Simulation summary

r2SCAN meta-GGA gives As1 Ce1 Se1 (space group #62) a nearest neighbours (As–As) of 2.51 Å and a nearest neighbours (Ce–Se) of 2.97 Å.
r2SCAN meta-GGA predicts that the (103) surface of TbReCo (space group Imma) has a surface energy of 2.0 J/m2.
r2SCANh predicts that LuMoO4 (space group C2/c) has a net moment of 0.0 μB/atom.
r2SCAN meta-GGA gives In1 La1 (space group #51) a unscreened plasma energy of free electrons of 2.27 eV, a least unscreened plasma energy over polarisations of 2.18 eV, a lowest plasmon of 11.45 eV, a plasmonic quality −ε1/ε2 at 633 nm of 0.12, a sunlight absorbed by an opaque piece of 39 % and a daylight through a 10 nm film of 21 %.
r2SCAN+D3 gives Co3 S4 (space group #227) an energy of formation of -0.6 eV/atom. In experiments on it, the formation enthalpy is -359 kJ/mol (cubic, 298 K).
G0W0 with the Bethe-Salpeter equation (from r2SCAN) predicts that diopside (CaMgSi<sub>2</sub>O<sub>6</sub>) (space group #15) has a calculated optical gap by G0W0 and the Bethe-Salpeter equation of 7.78 eV, an energy of the lowest direct exciton by G0W0 and the Bethe-Salpeter equation of 7.78 eV and a calculated binding energy of the exciton that the optical gap counts of 0.74 eV.
r2SCAN meta-GGA gives LaSc3 (space group Cmmm) (remark: without LO-TO splitting) a top optical phonon of 194 cm-1.
r2SCAN meta-GGA gives Be1 Ge1 Na2 P2 (space group #156) (in the Na<sub>2</sub>BeGeAs<sub>2</sub> lattice) a mean distance to the nearest neighbour of 2.576 Å and a mean distance from the P site to its 3 nearest neighbours of 2.329 Å.
r2SCAN meta-GGA predicts that Ba2HoRuO6 (space group Fm-3m) has a mean electron mass of 0.86 m_e.
r2SCAN+rVV10 predicts that Mg1 Te5 Y4 (space group #87) has a nearest neighbours (Mg–Te) of 2.91 Å and a nearest neighbours (Y–Te) of 3.05 Å.
r2SCAN meta-GGA gives Ac2 N6 Np1 Pu1 (space group #14) a mean Bader basin volume (Ac) of 21.9 Å³, a mean Bader basin volume (Np) of 14.6 Å³, a mean Bader basin volume (Pu) of 14.4 Å³ and a mean Bader basin volume (N) of 13.9 Å³.
r2SCAN meta-GGA gives B2 Fe5 Ga2 (space group #64) a largest spin moment within a sphere of 2.54 μB and a best other order less best altermagnet of -85 meV per magnetic atom.
r2SCAN meta-GGA gives Sr2Pt8P (space group Amm2) a plasma frequency of 3.55 eV, a rms Fermi velocity of 4.79 ×10⁵ m/s, a resistivity times mean free path of 19.7 ×10⁻¹⁶ Ω m², a lowest plasma frequency of 2.63 eV, a highest plasma frequency of 4.59 eV and a resistivity times mean free path along best axis of 12.1 ×10⁻¹⁶ Ω m².
r2SCAN meta-GGA predicts that Ga3 Zn1 Zr2 (space group #69) has a permittivity at 633 nm (ε1) of 6.7 and a permittivity at 633 nm (ε2) of 18.
r2SCAN with HSE06 band edges gives a Th-on-Rb antisite defect (ThRb) in F6 Rb2 Th1 (space group #189) (optimal growth conditions for forming the defect) a formation energy with Fermi level in mid gap of -5.97 eV.
r2SCAN meta-GGA predicts that Hf1 V2 (space group #98) has a mean Bader charge (Hf) of 0.93 e and a mean Bader charge (V) of -0.47 e.
r2SCAN meta-GGA gives BaRhGa2 (space group Cmcm) a unscreened plasma energy of free electrons of 3.85 eV, a least unscreened plasma energy over polarisations of 2.67 eV, a lowest plasmon of 11.29 eV, a plasmonic quality −ε1/ε2 at 633 nm of 0.52, a sunlight absorbed by an opaque piece of 41 % and a daylight through a 10 nm film of 42 %.
r2SCAN meta-GGA gives Sr2Pt5Ga4 (space group Fmmm) a field gradient Vzz (Sr) of -3.51 ×10²¹ V/m², a field gradient's asymmetry (Sr) of 0.55, a quadrupole coupling size (Sr) of 25.9 MHz, a highest NQR line (Sr) of 4.20 MHz, a field gradient Vzz (Ga) of -9.12 ×10²¹ V/m² and a field gradient's asymmetry (Ga) of 0.55.
r2SCAN+rVV10 gives F-43m CdS(110) on P-43n Ag3PO4(110) a work of separation of 0.92 J/m², a shortest distance across of 2.19 Å and an interface dipole of -0.09 eV.
r2SCAN meta-GGA predicts that Ca1 Co1 Ir1 Si2 (space group #119) has a bulk modulus of 135 GPa.
r2SCAN meta-GGA predicts that Be1 H6 Ir1 K1 (space group #149) has an energy of formation of -0.3 eV/atom.
r2SCAN meta-GGA predicts that an Al3 Au9 Sm2(10-1) slab (space group #15) has a surface energy of 1.1 J/m2.
r2SCAN+D3(BJ) gives SbS2 (space group C2/m) a lowest optical phonon at the zone centre (negative if imaginary) of 45.38 cm⁻¹.
r2SCAN+rVV10 gives Nb2 S5 Se1 W1 (space group #8) a mean Bader basin volume (Nb) of 12.5 Å³, a mean Bader basin volume (W) of 13.7 Å³, a mean Bader basin volume (Se) of 24.4 Å³ and a mean Bader basin volume (S) of 22.5 Å³.